{"formula": "Ca2LaSi4", "sg": "Immm", "xc": "r²SCAN", "r2SCAN square-wire resistivity ρ (w = 8 nm, T = 300 K, any SOC correction included) [uOhm cm]": 37.1, "τ_Drude (300 K, r2SCAN, SOC-corrected where applicable) [fs]": 10.5, "r2SCAN Ziman electron-phonon resistivity at 77 K, SOC-corrected where applicable [uOhm cm]": 5.20, "r2SCAN plasma frequency [eV]": 3.41, "d ln ρ_e-ph/dT at room temperature (r2SCAN, SOC-corrected where applicable) [% per K]": 0.379, "maximum-to-minimum directional resistivity ratio from r2SCAN with any spin-orbit coupling correction": 2.59}
{"formula": "NdBN3H3", "sg": "#176", "xc": "r²SCAN", "remark": "4f moments left out", "net magnetic moment μ [Bohr magnetons per atom]": 0.0}